First-principles data

TlMnZrTe3 (space group Cmcm) by r2SCAN+rVV10 => principal component of the electric field gradient at the zirconium site -1.62 ×10²¹ V/m², EFG asymmetry parameter η at the Zr site 0.53, Zr NQCC (absolute value) 6.88 MHz, maximum zirconium nuclear quadrupole resonance (NQR) frequency 1.97 MHz
I-42d silver gallium sulfide (110)/I-42d copper aluminum disulfide (101) interface by r2SCAN+rVV10 => separation work 0.586 J m⁻², shortest interatomic distance across the interface 2.26 Å, interface dipole Δ -0.621 eV
AuZr2Y (space group P4mm, no. 99) by HSE (remark: without LO-TO splitting) => maximum zone-center phonon frequency (no LO-TO splitting) 200 cm^-1
HfSb2 (space group Pnnm, no. 58) by r²SCAN => compression modulus 89 GPa